Calculated properties

compound  symmetry  method  result
As<sub>2</sub>In<sub>3</sub>P  Imm2, no. 44  GGA-PBEsol  cell volume V 327.2 Å³; number of atoms in the cell 12; volume per atom 27.27 Å³
C<sub>4</sub>MgOTi<sub>4</sub>  I4/mmm, no. 139  r²SCAN  volume of the conventional unit cell (Z = 2) 202.4 Å³; volume per atom 10.12 Å³
CdSe<sub>4</sub>Te<sub>2</sub>Zn<sub>5</sub>  P31m, no. 157  r²SCAN  unit cell volume 307.1 Å³; number of atoms in the cell 12
As<sub>2</sub>B<sub>3</sub>GaN<sub>2</sub>  R3m, no. 160  GFN1-xTB (tight binding)  volume of the conventional unit cell (hexagonal axes, Z = 3) 270.7 Å³
Y5RhAu9  I4  r²SCAN  cell volume 618.6 Å³; number of atoms in the cell 30
As<sub>2</sub>Cl<sub>12</sub>Cs<sub>4</sub>Mg  R-3m, no. 166  MACE-MPA-0 (machine-learned potential)  volume of the conventional unit cell (hexagonal axes) 1821 Å³; number of atoms in the cell 57
Al<sub>4</sub>ScY  F-43m, no. 216  WC  unit cell volume 451.0 Å³; number of atoms in the cell 24; volume per atom 18.79 Å³
NaZnP  P63/mmc  GGA-PBEsol  conventional cell volume 118.2 Å³; number of atoms in the cell 6; volume per atom 19.70 Å³
CuRuO4  Pnc2  HSE  volume of the conventional unit cell (12 atoms) 118.8 Å³
MoO<sub>3</sub>·2H<sub>2</sub>O  P2<sub>1</sub>, no. 4  r2SCAN+rVV10  volume of the conventional unit cell 186.8 Å³; number of formula units Z 2; volume per atom 9.340 Å³
GeMo<sub>2</sub>  P-31m, no. 162  PET-OMAD-S (machine-learned potential)  unit cell volume 164.1 Å³; number of atoms in the cell 9
HfNa<sub>2</sub>O<sub>6</sub>Te  R-3, no. 148  MS1  unit cell volume (hexagonal axes, Z = 3) 357.4 Å³
PbS<sub>8</sub>Sn<sub>3</sub>  Cmmm, no. 65  GGA-PBEsol  cell volume (Z = 2) 575.3 Å³
Ca2Mn2Rh2As3P  C2  PET-OMat-S (machine-learned potential)  unit cell volume (20 atoms) 344.4 Å³; volume per atom 17.22 Å³
C<sub>5</sub>Ti<sub>4</sub>W  R-3m, no. 166  PET-OMAD-S (machine-learned potential)  volume of the unit cell (hexagonal axes) 298.1 Å³; number of formula units Z 3
CaCuGe<sub>3</sub>Sr  Fmmm, no. 69  r²SCAN  cell volume V 1091 Å³; number of atoms in the cell 48; volume per atom 22.72 Å³
InAlGa2O6  Cm  MACE-MPA-0 (machine-learned potential)  cell volume V (20 atoms) 228.9 Å³
AsHf<sub>3</sub>P  Cmcm, no. 63  HSE  unit cell volume (20 atoms) 388.0 Å³
MnP-type AsV  -  GGA-PBE  unit cell volume 124.9 Å³; number of formula units Z 4
CaIn<sub>4</sub>Rh  Pmma, no. 51  r²SCAN  volume of the unit cell 276.4 Å³; number of atoms in the cell 12; volume per atom 23.03 Å³
BaPd3AsP  Cmcm  r²SCAN  cell volume 524.9 Å³; number of atoms in the cell 24
As<sub>3</sub>Ga<sub>4</sub>In<sub>2</sub>P<sub>2</sub>Sb  P1, no. 1  PET-OMAD-S (machine-learned potential)  cell volume 292.9 Å³; number of atoms in the cell 12; volume per atom 24.41 Å³
C<sub>4</sub>H<sub>6</sub>O<sub>2</sub>S<sub>2</sub>  P-1, no. 2  r2SCAN+rVV10  unit cell volume 289.9 Å³; number of formula units Z 2; volume per atom 10.35 Å³
AgCu<sub>2</sub>SbTe<sub>4</sub>  I-42m, no. 121  r2SCAN+rVV10  volume of the unit cell (Z = 2) 464.3 Å³; volume per atom 29.02 Å³
Cu<sub>2</sub>PdSn<sub>2</sub>  P-6m2, no. 187  GGA-PBEsol  unit-cell volume 88.39 Å³; number of atoms in the cell 5
BeCa<sub>2</sub>N<sub>2</sub>  I4/mmm, no. 139  AM05  cell volume V (Z = 2) 142.7 Å³
HfPt<sub>2</sub>S<sub>8</sub>Zr  C2/m, no. 12  rVV10  unit cell volume 507.0 Å³; number of formula units Z 2; volume per atom 21.12 Å³
HfO<sub>4</sub>Zr  R-3m, no. 166  SevenNet-l3i5 (machine-learned potential)  unit cell volume (hexagonal axes, 18 atoms) 200.5 Å³; volume per atom 11.14 Å³
As<sub>4</sub>Mn<sub>5</sub>Se<sub>2</sub>Sr<sub>3</sub>  Cm, no. 8  r2SCAN+rVV10  unit-cell volume (Z = 2) 686.3 Å³
La<sub>8</sub>O<sub>8</sub>SeTe<sub>3</sub>  P4/mmm, no. 123  r²SCAN  volume of the unit cell (Z = 1) 440.4 Å³
Au<sub>3</sub>SSe<sub>5</sub>Y<sub>3</sub>  R3, no. 146  PET-OMat-S (machine-learned potential)  conventional cell volume (hexagonal axes, Z = 3) 985.2 Å³
InAlP2  P3m1  r²SCAN  unit cell volume 184.1 Å³; number of formula units Z 2